DFT results

BaGeB2S6 in P1 / r²SCAN / C45: 6.2 GPa / C46: 7.5 GPa / C56: 1.9 GPa
NiRhIr in Imm2 / r²SCAN / free-carrier plasma energy without interband screening: 5.87 eV / smallest principal Drude plasma energy ħω_p: 5.32 eV / plasmonic quality factor −ε_1/ε_2 at 633 nm: 0.89 / solar absorptance of an opaque sample: 21 % / light transmittance τ_v of a 10 nm layer: 11 % / width of the energy range where the principal components of Re ε differ in sign: 0.00 eV
ScZr2P in Cmcm / r²SCAN / worst-axis ρ_0λ: 58.3 ×10⁻¹⁶ Ω m²
LuFeSi in Pnma, on the lattice of ScFeSi / MS2 / DOS near E_F (about ±0.4 eV): 0.872 states/eV per atom
Sr2Pt3AuAs4 in P-4m2, neutral Sr-on-Au antisite, 40-atom cell, from the pure elements / optB88-vdW (remark: doubtful: it includes the strain energy of another functional's geometry) / energy of formation: -0.18 eV
ScPt9In2 in P4/mmm / r²SCAN / nearest-neighbour spacing d(Pt–Pt): 2.80 angstrom / d_NN(Sc–Pt): 2.80 angstrom / d_NN(Pt–In): 2.83 angstrom
Al5GaN5As in P1, +2.4% biaxial strain in the (001) plane, other dimensions held / r²SCAN+D3(BJ)-ATM / electron effective mass: 0.24 m_e
Nb4SnC2Bi in P-6m2 / r²SCAN / ΔE_f: -0.38 eV per atom